We ran r2SCAN on LiHfPtTl [F-43m] and found that its unit cell volume is 275.8 Å³, its number of atoms in the cell is 16 and its volume per atom is 17.24 Å³. We ran r2SCAN on Zr4Si2CN [P-3m1] and found that its unit cell volume (Z = 1) is 126.8 Å³. When Ti2MoZn3 [P4/mmm] is calculated with r2SCAN, the unit cell volume is 89.06 Å³ and the number of atoms in the cell is 6. When Cd3SnS2Se2 [P3m1] is calculated with PBEsol+U, the unit cell volume is 226.0 Å³, the number of atoms in the cell is 8 and the volume per atom is 28.25 Å³. When CaTiO3 [P4mm] is calculated with PBE (remark: doubtful: it relaxed to a cell whose proportions differ from the given one's by over 8%), the unit cell volume (5 atoms) is 63.08 Å³ and the volume per atom is 12.62 Å³. We ran PBEsol on HfGeO4 [I-4m2] and found that its unit cell volume is 146.9 Å³ and its number of atoms in the cell is 12. We ran r2SCAN+rVV10 on C18H14N4 [P-1] and found that its unit cell volume (72 atoms) is 647.3 Å³. We ran PBEsol on AgSnCrSe3 [Cmcm] and found that its unit cell volume is 543.6 Å³ and its number of formula units Z is 4. We ran SevenNet-l3i5 (machine-learned potential) on Ba2PbSrO4 [P4/mmm] and found that its unit cell volume (Z = 1) is 161.2 Å³. We ran r2SCAN+rVV10 on NaCl-type NaBr and found that its unit cell volume (8 atoms) is 205.1 Å³ and its volume per atom is 25.64 Å³. We ran r2SCAN+rVV10 on C8H6BrCl3O [P-1] and found that its unit cell volume is 488.3 Å³ and its number of formula units Z is 2. When B2 ThTe is calculated with PBE, the unit cell volume (Z = 1) is 57.20 Å³.